First-principles data

Calculations on hexagonal CuPdBa₂P₂ (P-6m2) with r²SCAN yield a Tc using a Morel–Anderson pseudopotential μ* of 0.10 of 0.00 K and a Tc using a Morel–Anderson pseudopotential μ* of 0.16 of 0.00 K. With PBEsol + spin-orbit coupling, we obtain for YZnSn (P63/mmc) a Tc using a Morel–Anderson pseudopotential μ* of 0.10 of 0.00 K and a Tc using a Morel–Anderson pseudopotential μ* of 0.16 of 0.00 K. With PBEsol + spin-orbit coupling, we obtain for monoclinic HfTe₃ (P2₁/m) a Tc using a Morel–Anderson pseudopotential μ* of 0.10 of 0.30 K and a Tc using a Morel–Anderson pseudopotential μ* of 0.16 of 0.00 K. With r²SCAN, we obtain for MnP-type PdGe (Pnma) a Tc using a Morel–Anderson pseudopotential μ* of 0.10 of 0.11 K and a Tc using a Morel–Anderson pseudopotential μ* of 0.16 of 0.00 K. Calculations on tetragonal Pd₂BaAs₂ (P4/mmm) with r²SCAN yield a Tc using a Morel–Anderson pseudopotential μ* of 0.10 of 0.61 K and a Tc using a Morel–Anderson pseudopotential μ* of 0.16 of 0.12 K. Calculations on W3Mo (P4/mmm) with PBEsol + spin-orbit coupling yield a Tc using a Morel–Anderson pseudopotential μ* of 0.10 of 0.00 K and a Tc using a Morel–Anderson pseudopotential μ* of 0.16 of 0.00 K. Calculations on tetragonal Ga₆PtLa (P4/mmm) with r²SCAN yield a Tc using a Morel–Anderson pseudopotential μ* of 0.10 of 0.85 K and a Tc using a Morel–Anderson pseudopotential μ* of 0.16 of 0.17 K. Calculations on V2WMo2 (R-3m) with PBEsol + spin-orbit coupling yield a Tc using a Morel–Anderson pseudopotential μ* of 0.10 of 0.00 K and a Tc using a Morel–Anderson pseudopotential μ* of 0.16 of 0.00 K. Calculations on monoclinic NbSe₃ (P2₁/m) with GGA-PBEsol yield a Tc using a Morel–Anderson pseudopotential μ* of 0.10 of 1.1 K and a Tc using a Morel–Anderson pseudopotential μ* of 0.16 of 0.28 K. With r²SCAN, we obtain for Ba2Sb (I4/mmm) a Tc using a Morel–Anderson pseudopotential μ* of 0.10 of 0.16 K and a Tc using a Morel–Anderson pseudopotential μ* of 0.16 of 0.00 K. With r²SCAN, we obtain for SrIrP (P213) a Tc using a Morel–Anderson pseudopotential μ* of 0.10 of 0.00 K and a Tc using a Morel–Anderson pseudopotential μ* of 0.16 of 0.00 K. Calculations on rhombohedral Al₄PdYGe₂ (R-3m) with r²SCAN yield a Tc using a Morel–Anderson pseudopotential μ* of 0.10 of 0.00 K and a Tc using a Morel–Anderson pseudopotential μ* of 0.16 of 0.00 K.